Simulation summary

| Compound | Space group | Method | Real part of the dielectric constant at a wavelength of 633 nm | Imaginary part of the dielectric constant at a wavelength of 633 nm |
|---|---|---|---|---|
| PdRhZr₄ | No. 124 | DFT (r2SCAN) | -5.5 | 24 |
| ZnAg₂Zr | No. 99 | DFT (r2SCAN) | -9.1 | 16 |